{"compound": "CePt2", "space_group": "Fd-3m", "method": "revPBE", "ΔEf [eV/atom]": -1.01}
{"compound": "indium gold antimonide In4AuSb5", "space_group": "R3m, No. 160", "method": "PET-OMat-S (machine-learned potential)", "ΔEf [eV/atom]": -0.05}
{"compound": "intermetallic LaHf3", "space_group": "P-6m2, No. 187", "method": "vdW-DF2", "ΔEf [eV/atom]": 0.17}
{"compound": "silver copper sulfide AgCuS", "space_group": "Pnma, No. 62", "method": "DFT (r2SCAN)", "ΔEf [eV/atom]": -0.18}
{"compound": "FeCrO3", "space_group": "R-3c, No. 167", "system": "randomly mixed alloy", "method": "r²SCAN+U", "ΔEf [eV/atom]": -2.02}
{"compound": "MnV4S8", "space_group": "C2/m", "method": "DFT (r2SCAN)", "ΔEf [eV/atom]": -1.13}
{"compound": "C34H32CoN6O6", "space_group": "P-1, No. 2", "method": "r²SCAN+rVV10", "ΔEf [eV/atom]": -0.16}
{"compound": "PbZr3O4F6", "space_group": "Fm-3m", "method": "DFT (r2SCAN)", "ΔEf [eV/atom]": -3.65}
{"compound": "cesium iron uranium selenide CsFeUSe3", "space_group": "Cmcm, No. 63", "method": "r²SCAN+rVV10", "ΔEf [eV/atom]": -1.28}
{"compound": "cerium iron titanium oxide CeFe2TiO6", "space_group": "P21/c, No. 14", "method": "r²SCAN+U", "ΔEf [eV/atom]": -2.58}
{"compound": "OsTe2", "space_group": "Pa-3", "method": "optB86b-vdW", "ΔEf [eV/atom]": -0.05}
{"compound": "hafnium zirconium silicide HfZrSi", "space_group": "P-62m, No. 189", "method": "DFT (r2SCAN)", "ΔEf [eV/atom]": -0.78}
{"compound": "MgCdZn2O4", "space_group": "Pmm2", "method": "rSCAN", "remark": "doubtful: it includes the strain energy of another functional's geometry", "ΔEf [eV/atom]": -1.84}
{"compound": "HfMnAuRh", "space_group": "F-43m", "method": "SOGGA11", "ΔEf [eV/atom]": -0.47}
{"compound": "ordered GaSb0.5P0.5", "space_group": "P-4m2, No. 115", "method": "r²SCAN+rVV10", "ΔEf [eV/atom]": -0.28}
{"compound": "β-AgO3V", "space_group": "Cm, No. 8", "method": "r²SCAN+rVV10", "ΔEf [eV/atom]": -1.90}
{"compound": "Rb2K2BeP2", "space_group": "R-3m", "method": "r²SCAN+rVV10", "ΔEf [eV/atom]": -0.50}
{"compound": "Bi4CsInSnTi6", "space_group": "R3m, No. 160", "method": "r²SCAN+rVV10", "ΔEf [eV/atom]": -0.29}
{"compound": "SrLa3Rh", "space_group": "P63/mmc", "method": "DFT (r2SCAN)", "ΔEf [eV/atom]": -0.30}
{"compound": "intermetallic PtZn", "space_group": "P4/nmm, No. 129", "method": "DFT-PBEsol", "ΔEf [eV/atom]": -0.33}
{"compound": "sodium rhodium telluride NaRhTe2", "space_group": "R3m, No. 160", "method": "DFT (r2SCAN)", "ΔEf [eV/atom]": -0.67}
{"compound": "Ca3N4SeSr5", "space_group": "Cm, No. 8", "method": "DFT (r2SCAN)", "ΔEf [eV/atom]": -0.96}
{"compound": "HfZnAs2", "space_group": "P3m1", "method": "hybrid DFT (HSE06)", "ΔEf [eV/atom]": -0.61}
{"compound": "intermetallic Mo5Re24", "space_group": "I-43m, No. 217", "method": "DFT (r2SCAN)", "ΔEf [eV/atom]": -0.03}
{"compound": "intermetallic YPt2Sn", "space_group": "P63/mmc, No. 194", "method": "SOGGA", "remark": "doubtful: it includes the strain energy of another functional's geometry", "ΔEf [eV/atom]": -1.01}
{"compound": "ClO3ScSr2", "space_group": "P4/nmm, No. 129", "method": "DFT (r2SCAN)", "ΔEf [eV/atom]": -3.33}
{"compound": "GdCuSTe", "space_group": "R-3m", "method": "DFT-PBEsol", "ΔEf [eV/atom]": -1.16}
{"compound": "K2O7P2Pb", "space_group": "P-1, No. 2", "method": "DFT (r2SCAN)", "ΔEf [eV/atom]": -2.34}
{"compound": "intermetallic Co3NiCu8", "space_group": "P-3m1, No. 164", "method": "hybrid DFT (HSE06)", "ΔEf [eV/atom]": 0.01}
{"compound": "copper iron selenide CuFeSe4", "space_group": "P2/m, No. 10", "method": "DFT (r2SCAN)", "ΔEf [eV/atom]": -0.21}
{"compound": "intermetallic Ta2PtSn3", "space_group": "Pmma, No. 51", "method": "DFT (r2SCAN)", "ΔEf [eV/atom]": -0.17}
{"compound": "Sr3SnSe4", "space_group": "Cmmm", "method": "DFT-PBEsol", "ΔEf [eV/atom]": -1.64}